TaWC (space group Cm) by DFT (r2SCAN) => ⟨dNN⟩ (W site, 3-fold coordination) 2.129 Å